First-principles data

NiAsTe<sub>4</sub> (space group P2/m)
functional: r2SCAN+rVV10
energy above hull: 100 meV/atom
cohesive energy: 3.03 eV/atom
states at Fermi level: 0.58 per eV per atom
unenhanced Sommerfeld coefficient: 8.22 mJ/(mol K²)
density: 6.85 g/cm³
formation energy with spin-orbit coupling: -0.044 eV/atom